DFT results

niobium arsenide Nb₂As₃ (space group C2/m)
functional: PET-OMAD-S (machine-learned potential)
cell volume (20 atoms): 372.1 Å³
volume per atom: 18.60 Å³

magnesium zinc oxide Mg₃ZnO₄ (space group Imm2)
functional: PET-OMat-S (machine-learned potential)
cell volume: 183.9 Å³
number of formula units Z: 2

magnesium telluride MgTe (space group P4₂/mnm)
functional: PET-OMat-S+D3(BJ) (machine-learned potential)
cell volume: 275.0 Å³
number of formula units Z: 4

titanium vanadium sulfide Ti₃VS₆ (space group R3̄)
functional: r²SCAN
cell volume (hexagonal axes, Z = 3): 533.7 Å³

calcium copper vanadium oxide CaCu₃V₄O₁₂ (space group R3̄)
functional: r2SCAN+U
cell volume (hexagonal axes, Z = 3): 581.4 Å³

B1 BeO
functional: r2SCAN+U
cell volume: 47.44 Å³
number of atoms in the cell: 8

PdFe₈Ba₇As₁₆O₄₄ (space group Pm)
functional: r2SCAN+U
cell volume (76 atoms): 1227 Å³

TaAu5 (space group P-62m)
functional: EAM (force field)
cell volume (6 atoms): 105.0 Å³